{"compound": "LiN3Zr2", "space_group": "Cmcm", "method": "DFT (r2SCAN)", "unit-cell volume (Z = 4) [Å³]": 331.7}
{"compound": "P2S18", "space_group": "P-1", "method": "r²SCAN+D4", "unit-cell volume [Å³]": 530.0, "number of atoms in the cell": 20, "volume per atom [Å³]": 26.50}
{"compound": "Ge3H3O6Sc", "space_group": "R3m", "method": "DFT (PBEsol)", "unit-cell volume (hexagonal axes, Z = 3) [Å³]": 523.6, "volume per atom [Å³]": 13.43}
{"compound": "marshite (CuI)", "method": "DFT (PBE)", "unit-cell volume [Å³]": 224.7, "number of atoms in the cell": 8}